{"compound": "Ag3I2F", "space_group": "Cmcm, orthorhombic", "method": "r²SCAN+rVV10", "shortest Ag–F bond length [Å]": 2.23, "shortest Ag–I bond length [Å]": 2.73}
{"compound": "γ-Ge3N4", "system": "arsenic on the germanium site, 16d site (0.5, 0.5, 0.5)", "method": "r²SCAN with HSE06 band edges", "number of unpaired electrons in the +1 charge state": 0.00, "number of unpaired electrons in the 0 charge state": 1, "number of unpaired electrons in the -1 charge state": 0.00}